DFT results

r²SCAN run on Cu3 Ta1 Ti2 (space group Cmmm) finished: unit-cell volume (12 atoms) = 171.3 Å³
r²SCAN run on Ag5 Ca2 Zn5 (space group Pmmm) finished: unit-cell volume = 225.4 Å³, number of atoms in the cell = 12
MACE-MPA-0+D3(BJ) (machine-learned potential) run on AgAuS (space group Ima2) finished: unit-cell volume (Z = 8) = 532.6 Å³
PET-OMat-S (machine-learned potential) run on Ge1 Mn4 Si1 Ta2 (space group P4/mmm) finished: unit-cell volume = 105.3 Å³, number of formula units Z = 1
MACE-MPA-0 (machine-learned potential) run on Mn1 Pb1 Rh1 Ti1 (space group F-43m) finished: unit-cell volume = 264.8 Å³, number of formula units Z = 4
GGA-PBEsol run on Ga2HfO5 (space group Cmcm) finished: unit-cell volume (32 atoms) = 382.5 Å³
SCAN+rVV10 run on Au1 In1 Ni2 (space group P4/mmm) finished: unit-cell volume = 55.82 Å³, number of formula units Z = 1, volume per atom = 13.96 Å³
MACE-MPA-0+D3(BJ) (machine-learned potential) run on Cl2 Ge1 La2 (space group R-3m) finished: unit-cell volume (hexagonal axes) = 440.2 Å³, number of formula units Z = 3, volume per atom = 29.35 Å³
r2SCAN+rVV10 run on Bi2O2Te (bismuth oxytelluride) (space group I4/mmm) finished: unit-cell volume = 200.3 Å³, number of formula units Z = 2
LDA run on Li2Al2SiGe (space group P-4m2) finished: unit-cell volume = 100.8 Å³, number of formula units Z = 1
GGA-PBEsol run on LiNbRhIn (space group F-43m) finished: unit-cell volume (Z = 4) = 246.7 Å³, volume per atom = 15.42 Å³
r2SCAN+rVV10 run on CaAgBi (space group P63mc) finished: unit-cell volume = 156.5 Å³, number of atoms in the cell = 6
r²SCAN run on Rb7CuF9 (space group P4/mmm) finished: unit-cell volume (17 atoms) = 343.2 Å³
r2SCAN+rVV10 run on Cd2 Cl6 Hg1 (space group R-3m) finished: unit-cell volume (hexagonal axes, 54 atoms) = 1345 Å³
GGA-PBEsol run on Cu1 Hg2 In1 Se4 (space group Cm) finished: unit-cell volume (16 atoms) = 420.7 Å³
HISS run on Pd1 W1 (space group P4/nmm) finished: unit-cell volume = 61.18 Å³, number of formula units Z = 2, volume per atom = 15.30 Å³
r²SCAN run on Al2 Au1 Ba1 Ge1 (space group I4mm) finished: unit-cell volume (10 atoms) = 224.8 Å³
PBE+U run on Pb4Cr2O7 (space group Cmce) finished: unit-cell volume (52 atoms) = 840.3 Å³
r²SCAN run on Cr2 Cu3 Pd4 (space group C2/m) finished: unit-cell volume = 247.5 Å³, number of atoms in the cell = 18
MS2 run on Ga1 N2 Sc1 (space group Pmmn) finished: unit-cell volume = 83.64 Å³, number of formula units Z = 2, volume per atom = 10.46 Å³
r2SCAN+rVV10 run on C5H5N5O2 (space group P-1) finished: unit-cell volume = 658.9 Å³, number of formula units Z = 4
r2SCAN+rVV10 run on Cs2 Cu1 Mn1 Se4 (space group Fddd) finished: unit-cell volume = 1978 Å³, number of atoms in the cell = 64
HSE run on ScO2 (scandium dioxide) (space group C2/m) finished: unit-cell volume (Z = 4) = 125.9 Å³
r²SCAN run on rock-salt lead monotelluride (space group Fm-3m) finished: unit-cell volume = 279.2 Å³, number of formula units Z = 4
r2SCAN+U run on Ag1 O8 S2 V1 (space group C2/m) finished: unit-cell volume = 308.2 Å³, number of atoms in the cell = 24
LDA run on Sn2CdTe3 (space group Fmmm) finished: unit-cell volume = 695.6 Å³, number of formula units Z = 4
GGA-PBEsol run on Ag1 Li2 Y1 (space group F-43m) finished: unit-cell volume (16 atoms) = 325.2 Å³
GGA-PBEsol run on Hf1 S1 Zr1 (space group P-6m2) finished: unit-cell volume (Z = 2) = 115.8 Å³
r²SCAN run on half-Heusler ErNiSb finished: unit-cell volume (12 atoms) = 246.2 Å³, volume per atom = 20.52 Å³
HSE run on Ba3AlO (space group Pm-3m) finished: unit-cell volume (5 atoms) = 163.5 Å³
r²SCAN run on Ba3 O6 Zr2 (space group I4/mmm) finished: unit-cell volume = 385.0 Å³, number of atoms in the cell = 22
GGA-PBEsol run on Al2 As4 In1 Sc1 (space group I4/mmm) finished: unit-cell volume = 321.1 Å³, number of atoms in the cell = 16